According to SevenNet-l3i5 (machine-learned potential), Pt3PdGe8 in #221 has a unit cell volume of 220.3 Å³ and a number of atoms in the cell of 12.
At the r2SCAN meta-GGA level, SnZnTi2 in #139 shows a unit cell volume (8 atoms) of 136.2 Å³.
According to HSE06 hybrid DFT, Co5B2 in #15 (remark: doubtful) has a unit cell volume of 276.9 Å³ and a number of formula units Z of 4.
According to r²SCAN+U, VMgSiO4 in #74 has a unit cell volume of 555.5 Å³, a number of atoms in the cell of 56 and a volume per atom of 9.920 Å³.
According to r²SCAN+rVV10, NaBa2CuO4 in I4/mmm has a unit cell volume (Z = 2) of 252.3 Å³ and a volume per atom of 15.77 Å³.
At the HSE06+D3 level, NaKH2 in #141 shows a unit cell volume of 270.6 Å³ and a number of atoms in the cell of 16.
At the r2SCAN meta-GGA level, LiBrF4 in I-4 shows a unit cell volume (Z = 2) of 181.0 Å³ and a volume per atom of 15.09 Å³.
According to r2SCAN meta-GGA, Ni2HfSi2 in #139 has a unit cell volume of 133.4 Å³ and a number of atoms in the cell of 10.
At the GGA-PBE level, α-cobalt shows a unit cell volume (2 atoms) of 21.67 Å³.
At the HSE06 hybrid DFT level, LaSmB2O6 in #148 shows a unit cell volume (hexagonal axes) of 400.5 Å³ and a number of atoms in the cell of 30.
According to GGA-PBEsol, CdFe2Ti in #123 (remark: doubtful) has a unit cell volume (4 atoms) of 54.14 Å³ and a volume per atom of 13.54 Å³.
According to r2SCAN meta-GGA, InFe3Ge2 in #191 has a unit cell volume (6 atoms) of 93.30 Å³.
At the SevenNet-0 (machine-learned potential) level, CoGdSi in #129 shows a unit cell volume (Z = 2) of 107.1 Å³.
At the r2SCAN meta-GGA level, CuV in #11 shows a unit cell volume of 50.56 Å³ and a number of atoms in the cell of 4.
According to r2SCAN meta-GGA, MgGa2HfN4 in P2/m has a unit cell volume (Z = 1) of 81.72 Å³ and a volume per atom of 10.21 Å³.
At the r2SCAN meta-GGA level, AlNiTi6 in #200 shows a unit cell volume of 125.6 Å³, a number of formula units Z of 1 and a volume per atom of 15.70 Å³.
At the r2SCAN meta-GGA level, TiThO4 in #141 shows a unit cell volume (24 atoms) of 357.8 Å³ and a volume per atom of 14.91 Å³.
According to HSEsol, PbHg7Zn24Se32 in Cm has a unit cell volume (128 atoms) of 3063 Å³.
At the r2SCAN meta-GGA level, Al7Co2Fe2 in #166 shows a unit cell volume (hexagonal axes) of 491.7 Å³, a number of atoms in the cell of 33 and a volume per atom of 14.90 Å³.
According to PET-OMat-S (machine-learned potential), SnCa2Te3 in #164 has a unit cell volume (6 atoms) of 198.8 Å³.
At the rVV10 level, GeAs4STe6 in P-3m1 shows a unit cell volume (12 atoms) of 337.0 Å³.
At the r²SCAN+rVV10 level, Be11C4N2 in #38 shows a unit cell volume (34 atoms) of 239.4 Å³.
At the PBE+U level, Al2Fe3Eu in #191 shows a unit cell volume of 294.7 Å³ and a number of atoms in the cell of 18.
According to DFT-LDA, InSiTe3 in #162 has a unit cell volume of 294.3 Å³, a number of atoms in the cell of 10 and a volume per atom of 29.43 Å³.
According to vdW-DF-cx, BiTe in P-3m1 has a unit cell volume of 406.7 Å³, a number of formula units Z of 6 and a volume per atom of 33.89 Å³.
At the r²SCAN+rVV10 level, rock-salt lead selenide shows a unit cell volume of 231.8 Å³ and a number of atoms in the cell of 8.
According to MACE-MPA-0 (machine-learned potential), Fe2GdGe2 in #139 (remark: doubtful: it relaxed to a cell whose proportions differ from the given one's by over 8%) has a unit cell volume (Z = 2) of 162.5 Å³.
According to r2SCAN meta-GGA, YSb3Se6 in #11 has a unit cell volume of 576.6 Å³ and a number of atoms in the cell of 20.
According to rev-vdW-DF2, Ge2HF7 in R3m has a unit cell volume (hexagonal axes) of 492.0 Å³, a number of formula units Z of 3 and a volume per atom of 16.40 Å³.
At the PET-MAD-S 1.6 (machine-learned potential) level, Mo3N2 in #160 shows a unit cell volume (hexagonal axes) of 168.0 Å³ and a number of formula units Z of 3.
At the GGA-PBEsol level, 2H-germanium shows a unit cell volume (4 atoms) of 91.15 Å³ and a volume per atom of 22.79 Å³.
According to r2SCAN meta-GGA, VRbBr3 in #194 (remark: not the ground state) has a unit cell volume (10 atoms) of 310.4 Å³ and a volume per atom of 31.04 Å³.